First-principles data

* Sc5Ge3 in P63/mcm: r²SCAN, from the Fermi surface direction-averaged plasma frequency 1.69 eV